Calculated properties

Within r²SCAN with HSE06 band edges, Ba1 Ge2 P2 (space group P4$_{2}$mc, No. 105) is found to have a Fermi-level limit for hole doping measured upward from the top of the valence band of -0.09 eV and a depth of the n-type pinning level below E$_{C}$ of -0.06 eV. Holes in Li6O(PO4)Br (space group F-43m) was studied in r²SCAN+SOC (remark: The holes are so heavy that they may hop rather than move in bands, which the calculation assumes), where its Seebeck coefficient at 300 K and a carrier concentration of 1e+18 cm⁻³ equals 833 μV/K, its Seebeck coefficient at 300 K and a carrier concentration of 1e+19 cm⁻³ equals 635 μV/K, its Seebeck coefficient at 300 K and a carrier concentration of 1e+20 cm⁻³ equals 437 μV/K and its Seebeck coefficient at 300 K and a carrier concentration of 1e+21 cm⁻³ equals 241 μV/K. Within revTPSS, Sr2CaWO6 (space group P21/c) is found to have a formation energy from the elements of -2.83 eV/atom. Within r²SCAN+rVV10, BiScS3 (space group P21/m) (at 600 K) is found to have a phonon frequency below which 50% of the heat is carried of 34 cm⁻¹ and a phonon frequency below which 90% of the heat is carried of 165 cm⁻¹. tetragonal HfO$_{2}$(101) covered by trigonal SrZn$_{2}$As$_{2}$(0001) was studied in r²SCAN+rVV10, where its work of separation W$_{sep}$ equals 0.810 J m-2, its minimum distance across the interface d$_{min}$ equals 2.01 Å and its potential step due to the interface dipole equals 0.295 eV. Sr at the Ag position in Ag1 Bi4 F13 (space group I$\bar{4}$, No. 82) was studied in r²SCAN with HSE06 band edges (remark: further charges may be stable), where its (+/0) thermodynamic transition level above the valence band edge equals 4.25 eV and its donor ionization energy (+/0) equals 1.41 eV. ordered Ga$_{0.5}$Al$_{0.5}$Sb$_{0.5}$As$_{0.5}$ (space group R3m, No. 160) (calculated at 600 K) was studied in r²SCAN+rVV10, where its 100 × F$_{cubic}$/F$_{harmonic}$ at classical thermal displacements equals 23, its percentage of the inverse lifetime of heat-carrying phonons due to four-phonon collisions equals 23 and its percentage contribution of tunneling to thermal conductivity equals 1. β′-TaRu(101) covered by marcasite-type NiSb$_{2}$(101) was studied in r²SCAN+rVV10, where its work of separation W$_{sep}$ equals 2.77 J m-2, its minimum distance across the interface d$_{min}$ equals 2.57 Å and its work function of NiSb$_{2}$ minus that of TaRu equals -0.01 eV. Within DFT (r2SCAN), Co4 Fe1 Ga2 V1 (space group R$\bar{3}$m, No. 166) is found to have a 4s orbital population per Ga atom (occupied states) of 1.2, a gallium 4s band centre (filled states only, Fermi level at zero) of -8.05 eV, a 4p orbital population per Ga atom (occupied states) of 2.8 and a gallium 4p band centre (filled states only, Fermi level at zero) of -4.10 eV. Fe3 Ni5 (space group R$\bar{3}$m, No. 166) (+1.6% equibiaxial strain in (0001)) was studied in PBEsol+DMFT, where its long-time d-shell moment in the paramagnet (maximum over sites) equals 2.054 Bohr magnetons and its max. d-shell μ$_{inst}$ equals 2.492 Bohr magnetons. Within DFT-PBEsol, Al1 Ga1 Pd1 (space group F$\bar{4}$3m, No. 216) is found to have a mean density of states in a window of roughly ±0.2 eV centred on E$_{F}$ of 0.373 states/eV per atom, a mean Fermi velocity ⟨v$_{F}$⟩ of 10.94 10⁵ m/s, a Voigt–Reuss–Hill shear modulus of 26.62 GPa, an E$_{Hill}$ of 74.29 GPa, an elastic stiffness coefficient c$_{11}$ of 144.7 GPa and an elastic stiffness coefficient c$_{12}$ of 104.8 GPa. P63/mmc BN(0001) on R-3m Bi2Te3(0001) was studied in r²SCAN+rVV10, where its work of separation W$_{sep}$ equals 0.28 J m-2, its minimum distance across the interface d$_{min}$ equals 3.73 Å and its potential step due to the interface dipole equals -0.19 eV. Within DFT (r2SCAN), Ga10 O19 Si2 (space group Cmc2$_{1}$, No. 36) is found to have a mean atomic volume of 11.8 Å^3/atom. Within hybrid DFT (HSE06), Sr4BrCl7 (space group Pm) is found to have a computed band-gap energy of 6.40 eV. Bi3 In1 Pd4 Sr2 (space group P$\bar{4}$m2, No. 115) was studied in r²SCAN+rVV10, where its small-sphere absorption in water over the 400–700 nm range equals 30 μm²/μm³ and its small-sphere absorption in water over the 700–1350 nm range equals 5.9 μm²/μm³. Within hybrid DFT (HSE06), a defect pair of Be at the Si position and interstitial F in 4H-carborundum (remark: Be_Si–F_i can rearrange into a lower defect) is found to have an association energy (Be$_\text{Si}$′ + F$_\text{i}^{•}$ -> (Be$_\text{Si}$-F$_\text{i}$)$^{×}$, positive = bound) of 2.73 eV, an association energy (Be$_\text{Si}$′′ + F$_\text{i}^{•}$ -> (Be$_\text{Si}$-F$_\text{i}$)′, positive = bound) of 2.86 eV and an association energy (Be$_\text{Si}$′′ + F$_\text{i}$′ -> (Be$_\text{Si}$-F$_\text{i}$)′′′, positive = bound) of -0.90 eV. C4 Ca2 Co3 Fe2 (space group Fmmm, No. 69) was studied in DFT (r2SCAN), where its B$_{0}$ equals 197 GPa. niobium gallium carbide MAX phase (space group P6$_{3}$/mmc, No. 194) (+2.4% equibiaxial strain in (10$\bar{1}$0)) was studied in DFT (r2SCAN), where its computed band-gap energy equals 0.00 eV. CaRh3Sn2 (space group P6/mmm) was studied in hybrid DFT (HSE06) (remark: without LO-TO splitting), where its ω$_{max}$(Γ) equals 260 cm⁻¹. Within DFT (r2SCAN), Ce1 Pt1 Zn1 (space group Pnma, No. 62) is found to have a formation energy from the elements of -0.94 eV/atom. Pb(001)/C(111) (diamond structure) was studied in r²SCAN+rVV10 (remark: this method failed its lab check), where its work of separation W$_{sep}$ equals 0.44 J m-2, its work of adhesion (capped at twice the metal surface energy) equals 0.44 J m-2 and its wetting angle equals 94 deg. In the lab, Pb on C (graphite) shows a work of adhesion of 0.075 J/m² (liquid metal, contact angle). O8 Os2 Rb1 Sr1 (space group C2/m, No. 12) was studied in DFT (r2SCAN), where its μ$_{0M}$ equals 0.052 T and its degree of spin polarisation at the Fermi energy equals -100 %. Sr3VO6 (space group Cmc21) was studied in DFT (r2SCAN), where its modulus of rigidity equals 28 GPa and its modulus of elasticity equals 74 GPa. Ga on Ti's site in LiTiF5 (space group C2/c) was studied in r²SCAN with HSE06 band edges (remark: further charges may be stable), where its acceptor ionization energy (0/-) equals 3.25 eV and its (0/-) thermodynamic transition level below the conduction band edge equals 3.12 eV.